First-principles data

r²SCAN+rVV10 run on K4Ru2OCl10 (space group I4/mmm) finished: avg. on-site spring constant k of K = 27 N/m, avg. on-site spring constant k of Ru = 435 N/m, avg. on-site spring constant k of O = 412 N/m, avg. on-site spring constant k of Cl = 83 N/m
r2SCAN run on TaVW3 (space group Cmcm) (remark: metallic, and in good metals electrons carry most of the heat) finished: Pugh's ratio B/G = 2.92, longitudinal speed of sound = 4.86 km/s, shear wave velocity = 2.35 km/s, average sound speed v_avg = 2.65 km/s, Debye temperature = 315 K, κL,min = 0.85 W/(m K)
PBEsol+DMFT run on V5MnFe4 (space group P4/mmm, no. 123) finished: long-time d-shell moment in the paramagnet (maximum over sites) = 0.989 Bohr magnetons, max. d-shell μ_inst = 2.009 Bohr magnetons, quasi-particle mass in units of the bare band mass = 2.131
r2SCAN run on Ba6Ti5S15F (space group C2221, no. 20) finished: energy above the convex hull = 0.0 meV per atom, cohesive energy (E_coh) = 5.12 eV/atom, theoretical density = 4.09 g/cm3
r2SCAN run on GaHf6N3 (space group P21/m, no. 11) finished: electron occupation of the 2p subshell per nitrogen atom = 4.1, centroid of the occupied N 2p PDOS (EF = 0) = -5.40 eV
WC run on ScAgO2 (space group P63/mmc, no. 194) finished: calculated smallest valence-to-conduction band gap at the same k-point = 2.592 eV
r2SCAN run on Sr2Au4Zn3Ge (space group P-4m2, no. 115) finished: ρλ along the worst axis = 50.2 ×10⁻¹⁶ Ω m²
r²SCAN+U run on CaY2VO6 (space group P1) finished: mh* at 22° from [101] = 5.0 mₑ, hole effective mass mh* at 8° from [010] = 17 mₑ
r2SCAN run on KPuF6 (space group P-31c, no. 163) finished: abs(m_spin) on Pu (SOC) = 2.49 Bohr magnetons, total spin moment M_spin with spin–orbit coupling (SOC) = 2.84 μB per formula unit
r²SCAN+rVV10 with HSE06 band edges run on Ra2SrSe3 (space group P-3m1, no. 164), Sr vacancy finished: no. of unpaired e⁻ (charge -1) = 1, no. of unpaired e⁻ (charge -2) = 0.00
r2SCAN run on TeO3 (space group R-3c), (01-12) surface, ending in half a plane of O over O and Te, from the bulk band edges finished: conduction band minimum below the vacuum level = 8.25 eV
PBEsol run on ordered Ba0.5Sr0.5Mg2 (space group Imm2, no. 44) finished: electron-phonon resistivity at 300 K = 42.7 uOhm cm